Simulation summary

CrIr3 (Pm-3m, #221) by r2SCAN => volume of the conventional unit cell 55.12 Å³, number of formula units Z 1
NaCsSeO4 (I-4, #82) by HSE06 => volume of the conventional unit cell (14 atoms) 330.4 Å³
CrVO4 (chromium orthovanadate) (I41md, #109) by PBE => volume of the conventional unit cell 238.1 Å³, number of formula units Z 4, volume per atom 9.923 Å³
MgHBr (C2/m, #12) by r2SCAN+rVV10 => volume of the conventional unit cell 222.1 Å³, number of atoms in the cell 12, volume per atom 18.51 Å³
IrPtAl2 (Fm-3m, #225) by HSE06 => volume of the conventional unit cell (16 atoms) 222.2 Å³, volume per atom 13.89 Å³
Hg2Zn4SSe5 (Cm, #8) by PET-MAD-S 1.6 (machine-learned potential) => volume of the conventional unit cell (Z = 2) 583.7 Å³, volume per atom 24.32 Å³
AgThNSe (P4/nmm, #129) by HSEsol => volume of the conventional unit cell 153.8 Å³, number of atoms in the cell 8
AgAuS (Fddd) by r2SCAN+rVV10 => volume of the conventional unit cell 982.6 Å³, number of atoms in the cell 48
L12 Ag3In (Pm-3m) by PBE => volume of the conventional unit cell 75.74 Å³, number of atoms in the cell 4
TiCuIn (P63/mmc, #194) by PBEsol => volume of the conventional unit cell 96.95 Å³, number of atoms in the cell 6, volume per atom 16.16 Å³
Rb3KS2 (P-4m2, #115) by SCAN+rVV10 => volume of the conventional unit cell 221.7 Å³, number of formula units Z 1
Zr2ScFe2Cu (I4mm, #107) by r2SCAN => volume of the conventional unit cell 385.6 Å³, number of atoms in the cell 24
In2AlN2P (P3m1, #156) by r2SCAN => volume of the conventional unit cell (12 atoms) 202.1 Å³
YMgGeH (P-6m2, #187) by r2SCAN => volume of the conventional unit cell 67.64 Å³, number of atoms in the cell 4, volume per atom 16.91 Å³
C5H5N3S3 (C2/c) by HSE06+D3 => volume of the conventional unit cell 1565 Å³, number of atoms in the cell 128
BiCuInSe4 (R-3m, #166) by r2SCAN+rVV10 => volume of the conventional unit cell (hexagonal axes, Z = 12) 2159 Å³, volume per atom 25.70 Å³